HSE06+D3(BJ) run on HfSe₂Br₂ (C2/m) finished: cell volume = 515.4 Å³, number of atoms in the cell = 20
r2SCAN run on Ir₂ZrSi (Cmcm) finished: unit cell volume = 248.0 Å³, number of atoms in the cell = 16
r2SCAN run on Ag₄Al (Immm) finished: cell volume (Z = 2) = 168.0 Å³, volume per atom = 16.80 Å³
r2SCAN+rVV10 run on Na3Pr2SmSe6 (C2/m) finished: unit cell volume = 646.3 Å³, number of atoms in the cell = 24
SevenNet-0+D3(BJ) (machine-learned potential) run on InS (P6₃/mmc) finished: unit cell volume = 210.5 Å³, number of atoms in the cell = 8, volume per atom = 26.32 Å³
r2SCAN run on Sc₄TaC₃SBr (R3m) finished: cell volume V (hexagonal axes) = 444.0 Å³, number of formula units Z = 3
SevenNet-l3i5 (machine-learned potential) run on BaIr2 (P4332) finished: cell volume (Z = 4) = 315.0 Å³, volume per atom = 26.25 Å³
PET-MAD-S 1.6+D3(BJ) (machine-learned potential) run on Sb₂Te₃ (R-3m) finished: volume of the conventional unit cell (hexagonal axes) = 493.2 Å³, number of formula units Z = 3
r2SCAN+rVV10 run on NaYTiO₄ (P4/nmm) finished: volume of the unit cell (Z = 2) = 177.4 Å³
PET-MAD-S 1.6 (machine-learned potential) run on Cs₂Ag₂TiS₄ (C222) finished: volume of the conventional unit cell (Z = 2) = 507.7 Å³, volume per atom = 28.21 Å³
r2SCAN+rVV10 run on cubic BaTiO3 (Pm-3m) finished: unit cell volume (Z = 1) = 63.15 Å³
SevenNet-l3i5 (machine-learned potential) run on ordered Ga₀.₇₅Al₀.₂₅P₀.₂₅Sb₀.₇₅ (P3m1) finished: unit cell volume = 214.3 Å³, number of atoms in the cell = 8, volume per atom = 26.79 Å³